According to HSE, orthorhombic MgHgTe2 in No. 38 has an energy per atom referenced to the I-42d atomic arrangement of -2.419 meV/atom.